Simulation summary

Ru2 Si1 Ti1 in P4/mmm; r2SCAN meta-GGA; reflectance (450 nm) 54 %; reflectance (550 nm) 52 %; reflectance (633 nm) 51 %; reflectance (650 nm) 51 %
Hf1 Mg1 O3 in R-3; r2SCAN meta-GGA; electron self-trapping energy 0.70 eV; depth of the self-trapped electron's level 1.99 eV; self-trapping energy of an electron on a metal or metalloid 0.70 eV
F6 Mn1 Np1 in Fm-3m; r²SCAN+U; energy above hull 31 meV/atom; density 4.31 g/cm³; formation energy with spin-orbit coupling -3.586 eV/atom
Al3 Nb2 Ti3 in Immm; r2SCAN meta-GGA; bulk modulus 129 GPa